Computed values

BaFeAgP [P4/nmm]
functional: DFT-r2SCAN
atomic volume: 23 A^3/atom